Compound	Space group	Functional	Result
NiAu$_{2}$AgSn$_{4}$	P2/m	DFT-PBE	volume of the conventional unit cell (Z = 1) 176.0 Å³; volume per atom 21.99 Å³
SrGa$_{4}$S$_{7}$	C2/c	SevenNet-l3i5 (machine-learned potential)	volume of the conventional unit cell 1211 Å³; number of atoms in the cell 48
ordered Tl$_{2}$CTe$_{0.5}$Se$_{0.5}$	R3m	DFT-PBEsol	volume of the conventional unit cell (hexagonal axes) 1217 Å³; number of atoms in the cell 48
LaPdGaZn	R3m	optB88-vdW	volume of the conventional unit cell (hexagonal axes) 256.0 Å³; number of formula units Z 3
MoCoNiSi6	I4mm	SevenNet-l3i5 (machine-learned potential)	volume of the conventional unit cell 252.5 Å³; number of formula units Z 2
YTlSe$_{3}$	R3m	r2SCAN+D3(BJ)	volume of the conventional unit cell (hexagonal axes, 15 atoms) 438.3 Å³
Pd$_{3}$Hg	Pm$\bar{3}$m	DFT-PBEsol	volume of the conventional unit cell (Z = 1) 62.85 Å³
rocksalt YS	-	DFT-r2SCAN	volume of the conventional unit cell 168.5 Å³; number of formula units Z 4; volume per atom 21.07 Å³